Computed values

rVV10 gives chalcocyanite (CuSO4) (remark: in its own antiferromagnetic order) a total magnetic moment of 0.00 μB per formula unit.
r2SCAN predicts that hexagonal Ta2Ni3Ge (space group P6_3/mmc) has a magnetic moment of 3.0 μB/formula unit.
r2SCAN+rVV10 gives rhombohedral Ge5Te3 (space group R-3m) a total magnetic moment per formula unit of 0.00 μB.
r2SCAN predicts that trigonal Ti6ON2 (space group P-31m) has a magnetic moment of 0.00 μB/formula unit.